DFT results

At the PET-OMAD, anharmonic (SCPH), at 300 K (on a structure that the potential relaxed and DFT didn't) level, Sn2BaGe2Te5 (C2/m) (temperature: 300) shows a volume at 300 K from SCPH with a machine-learned potential of 32.22 Å³ per atom.